First-principles data

crystal; space group; case; method; remark; computed electronic band gap [eV]; expt.
Sillén-type BaBiO2Br; Cmcm; -; r²SCAN; -; 3.62; -
monoclinic YRuO4; Pc; -; HSE; -; 2.03; -
hexagonal MgZn2S3; P63mc; -; DD-PBE0; -; 3.96; -
monoclinic Cs3LaSc2S6; Cm; -; HISS; -; 3.48; -
cubic cesium potassium antimonide; -; -; GGA-PBEsol; -; 1.07; band gap = 1.0 eV (cubic, AlCu2Mn type, p-type)
rhombohedral gallium oxyhydroxide; R3m; -; DD-r2SCANH with spin-orbit coupling; -; 7.28; GaO(OH) (α, orthorhombic, Pnma): optical gap = 5.27 eV (direct allowed, sol-gel film on quartz annealed at 300 C, UV-VIS absorption)
hexagonal U3RuRh2Sn3; P-6; +1.5% biaxial strain in the (0001) plane; r²SCAN; doubtful; 0.00; -
indium(I) selenide; -; (001) film, about 9 Å thick, with Li for the outermost In; HSE12s; -; 0.00; -
tetragonal NaAlSe2; I4/mcm; -; r2SCAN+rVV10; -; 3.03; -
trigonal Rb3MgGe2Br9; P-3m1; -; HSE; -; 2.51; -
hexagonal LaZn3As3; P63/m; -; HSE; -; 0.88; -
monoclinic SrBiS2Cl; C2/m; -; GW (G0W0 from r2SCAN); -; 3.06; -
rhombohedral C4Cl3CoO4Ge; R3; -; LDA; -; 2.97; -
hexagonal HoHCl2; P63/mmc; -; r2SCAN+rVV10; 4f levels left out; 4.75; -
orthorhombic LaNpN3; Pnma; -; HSE; -; 2.08; -
orthorhombic NbRuMo4; Cmmm; -; GGA-PBEsol; -; 0.00; -